Calculated properties

Within DFT (r2SCAN), Ca4TlPbN2 (Amm2) is found to have a Ca-3d N(E_F) per eV per Ca atom of 0.077, a Tl-6s N(E_F) per eV per Tl atom of 0.050, a Tl-6p N(E_F) per eV per Tl atom of 0.39, a Pb-6s N(E_F) per eV per Pb atom of 0.027, a Pb-6p N(E_F) per eV per Pb atom of 0.56 and a N-2p N(E_F) per eV per N atom of 0.11.
Within DFT (r2SCAN), TaCoNi4 (F-43m) is found to have a Ta-5d N(E_F) per eV per Ta atom of 0.49, a Co-3d N(E_F) per eV per Co atom of 0.44 and a Ni-3d N(E_F) per eV per Ni atom of 0.41.
MnFeGa (I4mm) was studied in DFT (r2SCAN), where its Mn-3d N(E_F) per eV per Mn atom equals 0.62, its Fe-3d N(E_F) per eV per Fe atom equals 1.70, its Ga-4s N(E_F) per eV per Ga atom equals 0.045 and its Ga-4p N(E_F) per eV per Ga atom equals 0.20.
1T-LiTiS2 was studied in DFT (r2SCAN), where its Ti-3d N(E_F) per eV per Ti atom equals 1.02 and its S-3p N(E_F) per eV per S atom equals 0.086.
Within DFT (r2SCAN), Y2Hf2Sn2N (I4/mmm) is found to have an Y-4d N(E_F) per eV per Y atom of 1.19, a Hf-5d N(E_F) per eV per Hf atom of 0.82, a Sn-5s N(E_F) per eV per Sn atom of 0.008, a Sn-5p N(E_F) per eV per Sn atom of 0.25 and a N-2p N(E_F) per eV per N atom of 0.10.
Within DFT (r2SCAN), Y4ZnSe3 (I4/mmm) is found to have an Y-4d N(E_F) per eV per Y atom of 0.49, a Zn-3d N(E_F) per eV per Zn atom of 0.008 and a Se-4p N(E_F) per eV per Se atom of 0.053.
Ca2NiGa3 (P63/mmc) was studied in DFT (r2SCAN), where its Ca-3d N(E_F) per eV per Ca atom equals 0.26, its Ni-3d N(E_F) per eV per Ni atom equals 0.46, its Ga-4s N(E_F) per eV per Ga atom equals 0.050 and its Ga-4p N(E_F) per eV per Ga atom equals 0.30.
Mg2MoNi9 (R3m) was studied in DFT (r2SCAN), where its Mo-4d N(E_F) per eV per Mo atom equals 0.45 and its Ni-3d N(E_F) per eV per Ni atom equals 0.70.
Within DFT (r2SCAN), Ta3Ga2N (P4132) is found to have a Ta-5d N(E_F) per eV per Ta atom of 0.42, a Ga-4s N(E_F) per eV per Ga atom of 0.019, a Ga-4p N(E_F) per eV per Ga atom of 0.069 and a N-2p N(E_F) per eV per N atom of 0.048.
Within DFT (r2SCAN), Mg2TiRh4Ge (P4/mmm) is found to have a Ti-3d N(E_F) per eV per Ti atom of 0.51, a Rh-4d N(E_F) per eV per Rh atom of 0.27, a Ge-4s N(E_F) per eV per Ge atom of 0.014 and a Ge-4p N(E_F) per eV per Ge atom of 0.19.
Within DFT (r2SCAN), TiNiIr (P63/mmc) is found to have a Ti-3d N(E_F) per eV per Ti atom of 0.38, a Ni-3d N(E_F) per eV per Ni atom of 0.59 and an Ir-5d N(E_F) per eV per Ir atom of 0.59.
UCu2P2 (P-3m1) was studied in DFT (r2SCAN), where its U-6d N(E_F) per eV per U atom equals 0.18, its U-5f N(E_F) per eV per U atom equals 0.91, its Cu-3d N(E_F) per eV per Cu atom equals 0.054 and its P-3p N(E_F) per eV per P atom equals 0.076.